First-principles data

| compound | space group | method | μ_Sn [μ_B] |
|---|---|---|---|
| Y8SnSb5 | I-4 | r2SCAN+rVV10 | -0.07 |